{"formula": "Mg3CuZn8", "sg": "R3m", "xc": "DFT (r2SCAN)", "absorptive part ε_2 of the interband dielectric function averaged from 800 to 2500 nm": 54}
{"formula": "TeSe2", "sg": "Cmmm", "xc": "r²SCAN+rVV10", "absorptive part ε_2 of the interband dielectric function averaged from 800 to 2500 nm": 8.8}
{"formula": "HfCu2P2", "sg": "P-3m1", "xc": "DFT (r2SCAN)", "absorptive part ε_2 of the interband dielectric function averaged from 800 to 2500 nm": 20}
{"formula": "Sc2CoSn2", "sg": "I41/amd", "xc": "DFT (r2SCAN)", "absorptive part ε_2 of the interband dielectric function averaged from 800 to 2500 nm": 26}
{"formula": "Lu2CoB6", "sg": "Pbam", "xc": "DFT (r2SCAN)", "absorptive part ε_2 of the interband dielectric function averaged from 800 to 2500 nm": 22}
{"formula": "Pd2Cu3Au", "sg": "Cmmm", "xc": "DFT (r2SCAN)", "absorptive part ε_2 of the interband dielectric function averaged from 800 to 2500 nm": 26}
{"formula": "BaPtAuAs2", "sg": "P4/nmm", "xc": "DFT (r2SCAN)", "absorptive part ε_2 of the interband dielectric function averaged from 800 to 2500 nm": 27}
{"formula": "La2Ni2Zn3Al", "sg": "Cm", "xc": "DFT (r2SCAN)", "absorptive part ε_2 of the interband dielectric function averaged from 800 to 2500 nm": 36}